At the r²SCAN level, La3Ge2Cl (Immm) shows a total solar absorptance of an opaque surface of 61 %, a visible transmittance T_vis at a film thickness of 10 nm of 40 %, a spectral width of the indefinite-permittivity range of 0.00 eV and an interband ε2 averaged over 800–2500 nm of 17. At the the study of adsorption in HSE06+D4 (starting from r2SCAN's structures) level, the (001) surface of BaZrN2 (P4/nmm) (remark: at this coverage) shows a H adsorption energy (HSE06+D4) of -0.15 eV.